First-principles data

Compound  Space group  Theory  Remark  Bulk over shear modulus  Longitudinal sound speed [km/s]  Transverse sound speed [km/s]  Mean sound speed [km/s]  Debye temperature [K]  Minimum lattice thermal conductivity [W/(m K)]  experimental value
Zr4IrCu  I422  DFT (r2SCAN)  metallic, and in good metals electrons carry most of the heat  4.70  4.39  1.79  2.02  224  0.61  -
LaRhBi2  P4/nmm  r2SCAN+rVV10  metallic, and in good metals electrons carry most of the heat  2.07  3.33  1.81  2.02  201  0.43  -
V4MnRu  Cmmm  DFT (r2SCAN)  metallic, and in good metals electrons carry most of the heat  1.52  6.17  3.65  4.04  512  1.4  -
SrVTeO6  P-31c  DFT (r2SCAN)  -  2.31  5.80  3.04  3.40  422  1.2  -
Zr₂Ni₃CuGa₂  P3m1  DFT (r2SCAN)  metallic, and in good metals electrons carry most of the heat  2.12  5.68  3.06  3.41  416  1.1  -
LaCoPdP₂  P4/nmm  DFT (r2SCAN)  metallic, and in good metals electrons carry most of the heat  1.92  5.73  3.18  3.54  416  1.0  -
ZnBeSe₂  Pmn2₁  DFT (r2SCAN)  -  1.80  5.05  2.86  3.18  349  0.82  -
Ba₂Ag₂ZnO₂Se₂  Cmce  DFT (r2SCAN)  -  1.81  3.83  2.16  2.40  261  0.60  -
SrRhZn₃  C2/m  DFT (r2SCAN)  metallic, and in good metals electrons carry most of the heat  3.09  3.85  1.83  2.06  224  0.56  -
LaMg₁₁Pd  C2/m  DFT (r2SCAN)  metallic, and in good metals electrons carry most of the heat  1.70  5.31  3.05  3.39  356  0.79  -
Sr₂NiPt₂  Immm  DFT (r2SCAN)  metallic, and in good metals electrons carry most of the heat  2.32  3.72  1.95  2.18  231  0.54  -
CdS  P6₃mc  r2SCAN+rVV10  -  3.92  4.20  1.83  2.07  210  0.51  CdS (wurtzite, P63mc): longitudinal speed of sound 4.24 km/s, transverse speed of sound 1.84 km/s, Debye temperature 215 K (calorimetric, low-temperature limit)
skutterudite PrOs₄Sb₁₂  -  DFT (r2SCAN)  metallic, and in good metals electrons carry most of the heat  1.81  4.48  2.53  2.81  289  0.63  -
ZnSO₄  Cmcm  DFT (r2SCAN)  -  1.78  5.86  3.32  3.69  493  1.4  -
Co₄Ni₇Pt  P1̄  DFT (r2SCAN)  metallic, and in good metals electrons carry most of the heat  2.12  5.87  3.16  3.52  471  1.4  -
BaMgInSn₂  I4̄m2  DFT (r2SCAN)  metallic, and in good metals electrons carry most of the heat  2.90  3.21  1.56  1.75  167  0.36  -